Simulation summary

Task: estimate the r2SCAN result for Co2 Ni1 Ti2 [Cmcm].
Answer: Vzz(Ni) 2.68 ×10²¹ V/m², nickel electric field gradient (EFG) asymmetry parameter 0.77, modulus of the nickel nuclear quadrupole coupling e²Qq/h 10.5 MHz and highest nuclear quadrupole resonance frequency of nickel 5.75 MHz

Task: estimate the r2SCAN result for B2 O6 Rb3 Y1 [P-3m1].
Answer: Vzz(O) -6.84 ×10²¹ V/m², oxygen electric field gradient (EFG) asymmetry parameter 0.62, modulus of the oxygen nuclear quadrupole coupling e²Qq/h 4.23 MHz and highest nuclear quadrupole resonance frequency of oxygen 1.19 MHz

Task: estimate the r2SCAN+rVV10 result for Cl5 Cs2 In2 [Imma].
Answer: Vzz(Cs) 2.92 ×10²¹ V/m², cesium electric field gradient (EFG) asymmetry parameter 0.67, modulus of the cesium nuclear quadrupole coupling e²Qq/h 0.242 MHz and highest nuclear quadrupole resonance frequency of cesium 0.049 MHz

Task: estimate the r2SCAN result for Yb2ScNbO6 [Fm-3m].
Answer: Vzz(Yb) 0.00 ×10²¹ V/m², Vzz(Sc) 0.00 ×10²¹ V/m², Vzz(Nb) 0.00 ×10²¹ V/m², Vzz(O) -2.48 ×10²¹ V/m², oxygen electric field gradient (EFG) asymmetry parameter 0.00 and modulus of the oxygen nuclear quadrupole coupling e²Qq/h 1.54 MHz